Computed values

DFT (r2SCAN) run on tetragonal ZnMgCa₄ in P4/mmm finished: unscreened plasma energy of free electrons = 4.34 eV, least unscreened plasma energy over polarisations = 4.13 eV, lowest plasmon = 9.58 eV, plasmonic quality −ε1/ε2 at 633 nm = 2.2, sunlight absorbed by an opaque piece = 27 %, daylight through a 10 nm film = 60 %
DFT (r2SCAN) run on rhombohedral ZnAg₃Mg₄ in R3̄m finished: unscreened plasma energy of free electrons = 8.09 eV, least unscreened plasma energy over polarisations = 7.96 eV, lowest plasmon = 8.96 eV, plasmonic quality −ε1/ε2 at 633 nm = 1.3, sunlight absorbed by an opaque piece = 18 %, daylight through a 10 nm film = 19 %